First-principles data

Calculations on the silver rhenium fluoride Ag2ReF6 in P-3m1 with GGA-PBEsol (remark: without LO-TO splitting) yield a highest-frequency Γ mode without LO–TO splitting of 593 cm^-1.
Calculations on the Ag-Ti-In compound Ag2TiIn in Fm-3m with r²SCAN yield a cell volume per atom of 18.1 Å³ per atom.
With r²SCAN, we obtain for the Hf-Ta-Re compound HfTaRe in Imma a rigidity modulus of 96 GPa and a modulus of elasticity of 251 GPa.
Calculations on Rb2Li2HfO4 in C2/m with HSE yield a calculated minimum direct energy gap of 5.56 eV, a calculated band gap with SOC of 5.38 eV and a calculated SOC-corrected minimum direct gap of 5.56 eV.
Calculations on Ge(001) contacted by PdGa5 with r²SCAN yield an interface energy of 0.62 J m-2.
With HSE, we obtain for a germanium atom occupying an aluminum lattice site in wurtzite aluminum nitride in P6_3mc a charge-state transition level (1+/1-) referenced to the VBM of 4.77 eV and a charge-state transition level (1+/1-) under the CBM of 0.83 eV.
Calculations on InSbTe3 in P2_1/m (absolute temperature 300 K) with r2SCAN+rVV10 yield a 50% thermal conductivity accumulation frequency at 100 nm grain size of 32 cm^-1 and a 90% thermal conductivity accumulation frequency at 100 nm grain size of 92 cm^-1.
With PBEsol+DMFT at 600 K, paramagnetic, we obtain for KSrNbVO6 in Fddd (double counting: following, bands: pbesol, kelvin: 600) a DMFT gap in the paramagnetic phase of 0.0 eV, a ratio of the DMFT effective mass to the band mass of 1.84, a γ_DMFT per f.u. of 11.5 mJ/(mol K²), a largest PM-state long-lived site magnetic moment along one axis calculated with DMFT of 0.59 μB and a maximum instantaneous local moment along a single axis (DMFT) of 1.58 μB.
Calculations on the zinc scandium tin nitride ZnSc2SnN4 in I-4 with r²SCAN (remark: without LO-TO splitting) yield a highest-frequency Γ mode without LO–TO splitting of 638 cm^-1.
With r2SCAN+rVV10, we obtain for the cesium copper gold iodide Cs2CuAuI6 in I4/mmm a bulk modulus of 16 GPa.
Calculations on the Sc-Pd-Cu compound ScPd15Cu4 in P4/mmm with r²SCAN yield a partial DOS of Sc 3d states at E_F per eV and Sc atom of 0.24, a partial DOS of Pd 4d states at E_F per eV and Pd atom of 1.08 and a partial DOS of Cu 3d states at E_F per eV and Cu atom of 0.15.
With PBEsol+DMFT, we obtain for MnZnP2O7 in C2 a largest lasting magnetic moment of any d shell in the paramagnetic regime of 4.865 μB and a maximum equal-time d-shell moment of 4.879 μB.